Calculated properties

| formula | symmetry | case | method | result |
|---|---|---|---|---|
| CoLaTeO6 | P312 | - | GW (G0W0@r2SCAN) | computed energy band gap 3.5 eV |
| SrB2C2 | I4/mcm | electrons as charge carriers | HSE06+SOC | Seebeck coefficient (1e+19 cm⁻³ doping, 900 K) -436 μV/K; Seebeck coefficient (1e+20 cm⁻³ doping, 900 K) -254 μV/K; Seebeck coefficient (1e+21 cm⁻³ doping, 900 K) -104 μV/K |